{"formula": "AuIn6Bi2", "sg": "P2/m", "xc": "r2SCAN+rVV10", "theoretical band gap with spin-orbit coupling [eV]": 0.00}
{"formula": "Y5Ru2Te2", "sg": "Cmce", "xc": "r2SCAN+rVV10", "theoretical band gap with spin-orbit coupling [eV]": 0.00}
{"formula": "Mg2Zn3SeS4", "sg": "I-4m2", "xc": "derived from HSE06 and from r2SCAN's bands fitted to HSE06's (with spin-orbit coupling)", "theoretical band gap with spin-orbit coupling [eV]": 3.47}
{"formula": "BaSbCl", "sg": "P2_1/m", "xc": "HSE06", "theoretical band gap with spin-orbit coupling [eV]": 0.16}
{"formula": "CuIn0.367Sc0.633O2", "sg": "R-3m", "case": "random alloy", "xc": "HSE06", "theoretical band gap with spin-orbit coupling [eV]": 2.93, "least direct gap at the points calculated [eV]": 3.97, "theoretical gap bowing [eV]": 1.20}
{"formula": "BeAl2B28", "sg": "P1", "xc": "HSE06", "theoretical band gap with spin-orbit coupling [eV]": 1.31}
{"formula": "CaPt2Al2", "sg": "P4/nmm", "xc": "r2SCAN", "theoretical band gap with spin-orbit coupling [eV]": 0.00}
{"formula": "Gd3Os", "sg": "Pnma", "xc": "r2SCAN", "theoretical band gap with spin-orbit coupling [eV]": 0.00}